First-principles data

Crystal & Symmetry & Functional & Remark & Result \\
\hline
Ba2MgMoN4 & P21 & r2SCAN meta-GGA & - & volume of the conventional unit cell 291.8 Å³; number of formula units Z 2; volume per atom 18.24 Å³ \\
tetragonal As4In5N & I4/mmm & DFT (PBEsol) & - & volume of the conventional unit cell (Z = 2) 416.8 Å³ \\
Ti4TaAg3 & P4/mmm & AM05 & - & volume of the conventional unit cell (Z = 1) 132.7 Å³ \\
Y6PdSe5 & C2/m & r2SCAN meta-GGA & - & volume of the conventional unit cell 580.6 Å³; number of formula units Z 2 \\
trigonal Mo3S5Te3Zr & P3m1 & HSE06+D3(BJ) & - & volume of the conventional unit cell (Z = 1) 233.6 Å³ \\
O3-type NaS2V & - & DFT (PBEsol) & not the ground state & volume of the conventional unit cell (hexagonal axes, 12 atoms) 209.6 Å³ \\
LaAu2ZnAl & I-4m2 & PBEsol+D3 & - & volume of the conventional unit cell 200.6 Å³; number of formula units Z 2 \\
Ag2Zn2AlGaS6 & P1 & DFT (PBEsol) & - & volume of the conventional unit cell (12 atoms) 243.6 Å³ \\
W2MnPd9 & P4/mmm & PET-OMat-S (machine-learned potential) & - & volume of the conventional unit cell (12 atoms) 183.0 Å³ \\
rhombohedral AsIn4PSb2 & R3m & HSE06 hybrid DFT & - & volume of the conventional unit cell (hexagonal axes) 743.1 Å³; number of formula units Z 3 \\
trigonal Br6CsHgIn & P312 & DFT-LDA & - & volume of the conventional unit cell (9 atoms) 334.3 Å³ \\
trigonal AgBr6NaPu & P-31c & r²SCAN+rVV10 & - & volume of the conventional unit cell (18 atoms) 542.9 Å³ \\
Sr2Rh2Al & C2/c & r2SCAN meta-GGA & - & volume of the conventional unit cell (Z = 4) 462.4 Å³ \\
trigonal Al2C2La & P-3m1 & HSE06 hybrid DFT & - & volume of the conventional unit cell (5 atoms) 69.40 Å³ \\
Zr8In4Al3Ga & I4/mmm & DFT (PBEsol) & - & volume of the conventional unit cell 638.5 Å³; number of atoms in the cell 32 \\
rhombohedral K3Pa3PuSe8 & R-3m & r²SCAN+rVV10 & - & volume of the conventional unit cell (hexagonal axes) 1401 Å³; number of atoms in the cell 45 \\
monoclinic magnesium molybdate & C2/c & r²SCAN+D3(BJ) & - & volume of the conventional unit cell 267.2 Å³; number of formula units Z 4 \\
Co10GeB3 & Fm-3m & r2SCAN meta-GGA & - & volume of the conventional unit cell 1103 Å³; number of atoms in the cell 112 \\
tetragonal MnNi9V2 & P4/mmm & r2SCAN meta-GGA & - & volume of the conventional unit cell (12 atoms) 131.9 Å³ \\
tetragonal Co8CuNiTi2 & P-4m2 & DFT (PBEsol) & - & volume of the conventional unit cell (12 atoms) 137.2 Å³ \\
orthorhombic BaKPSe4 & Pnma & r²SCAN+rVV10 & - & volume of the conventional unit cell 865.2 Å³; number of formula units Z 4 \\
trigonal AsGaInP & P3m1 & SevenNet-l3i5 (machine-learned potential) & - & volume of the conventional unit cell 101.0 Å³; number of formula units Z 1 \\
CSi4 & Imm2 & r2SCAN meta-GGA & - & volume of the conventional unit cell 311.1 Å³; number of formula units Z 4 \\
tetragonal Ag2MgS4Si & I-42m & MACE-MPA-0 (machine-learned potential) & - & volume of the conventional unit cell 357.3 Å³; number of atoms in the cell 16 \\